DFT results

Crystal, Space group, Functional, Hole effective mass (harmonic mean over directions) [mₑ]
Na3AsSe4, I-43m, PBEsol+D3(BJ), 0.856
Tl2PdF3Br, Amm2, PBEsol, 0.869